PtNiGeSi [P2₁/m]
functional: r2SCAN
unit-cell volume: 114.1 Å³
number of formula units Z: 2